{"compound": "cobalt gallium sulfide Co2Ga2S5", "space_group": "P6_3/mmc", "method": "rev-vdW-DF2", "remark": "another spin order may be lower", "magnetic moment [μB per formula unit]": 1.52}
{"compound": "In3AlAs2Te3", "space_group": "Cm", "method": "HSE06 hybrid DFT", "magnetic moment [μB per formula unit]": 0.00}
{"compound": "beta-Fe2O3", "method": "r2SCAN+U", "total magnetic moment [μB per formula unit]": 0.00}
{"compound": "Mn3Cr8Si5", "space_group": "Pm-3m", "method": "DFT-LDA", "remark": "doubtful", "magnetic moment [μB per formula unit]": 0.43}
{"compound": "MoGe2O6", "space_group": "C2/c", "method": "r2SCAN meta-GGA", "net moment [μB/formula unit]": 2.00}
{"compound": "hafnium niobium titanium oxide HfNbTi2O8", "space_group": "Cmmm", "method": "TPSS", "remark": "another spin order may be lower", "total spin moment [μB per formula unit]": 0.96}
{"compound": "HfMoZrTiO8", "space_group": "P2", "method": "DFT-LDA", "remark": "another spin order may be lower", "total moment μ_tot [μB per formula unit]": 1.88}
{"compound": "Mg6Al7", "space_group": "R-3m", "method": "r2SCAN meta-GGA", "total spin moment per formula unit [μB]": 0.00}
{"compound": "Ca4ReN4", "space_group": "P-1", "method": "r2SCAN meta-GGA", "M_tot per f.u. [μ_B]": 0.00}
{"compound": "potassium uranium selenide KU2Se6", "space_group": "Immm", "method": "r2SCAN+rVV10", "remark": "the magnetic order is undecided", "net magnetic moment [μB/formula unit]": 4.14}
{"compound": "lanthanum rhodium phosphide LaRh2P2", "space_group": "I4/mmm", "method": "r2SCAN meta-GGA", "total spin moment [μB per formula unit]": 0.00}
{"compound": "Y-Fe-Co compound Y2Fe15Co2", "space_group": "R-3m", "method": "r2SCAN meta-GGA", "net moment [μB/formula unit]": 41.83}
{"compound": "Ti-Ta-Nb compound Ti2Ta3Nb", "space_group": "P2_1/m", "method": "r2SCAN meta-GGA", "total spin moment [μB/formula unit]": 0.00}
{"compound": "CdBe2Te3", "space_group": "Fdd2", "method": "r2SCAN+rVV10", "net magnetic moment [μB/formula unit]": 0.00}
{"compound": "sodium niobium selenide Na3Nb2Se6", "space_group": "P-31m", "method": "r2SCAN+rVV10", "total magnetic moment [μB per formula unit]": 1.00}
{"compound": "Ag2HgSnTeSe3", "space_group": "P1", "method": "HSE06+D3", "magnetic moment [μB per formula unit]": 0.00}
{"compound": "ZrMo2O8", "space_group": "Pmn21", "method": "r2SCAN meta-GGA", "net magnetic moment [μB per formula unit]": 0.00}
{"compound": "rubidium chromium telluride RbCrTe2", "space_group": "P-3m1", "method": "r2SCAN+rVV10", "M_tot per f.u. [μ_B]": 0.00}
{"compound": "barium erbium oxide Ba2Er2O5", "space_group": "C2/m", "method": "HSE06 hybrid DFT", "remark": "another spin order may be lower", "total spin moment [μB/formula unit]": 6.00}
{"compound": "lithium silver copper bromide LiAgCuBr4", "space_group": "Imma", "method": "r2SCAN+rVV10", "magnetic moment per formula unit [μB]": 0.00}
{"compound": "Tl2VCS", "space_group": "P-6m2", "method": "HSE06 hybrid DFT", "remark": "another spin order may be lower", "total spin moment per formula unit [μB]": 1.02}
{"compound": "cadmium iron hafnium oxide CdFe2HfO6", "space_group": "Pbcm", "method": "r2SCAN+U", "M_tot per f.u. [μ_B]": 0.00}
{"compound": "potassium nickel bromide K2NiBr5", "space_group": "I4mm", "method": "DFT-LDA", "remark": "another spin order may be lower", "net magnetic moment [μB/formula unit]": 1.00}
{"compound": "titanium tungsten oxide TiW2O7", "space_group": "P2_1/c", "method": "r2SCAN+U+rVV10", "remark": "the magnetic order is undecided", "net moment [μB/formula unit]": 2.0}